Computed values

## triclinic C$_{24}$H$_{20}$BrNO$_3$ in No. 1
r2SCAN+rVV10 results
unit cell volume (Z = 1): 490.0 Å³
volume per atom: 10.00 Å³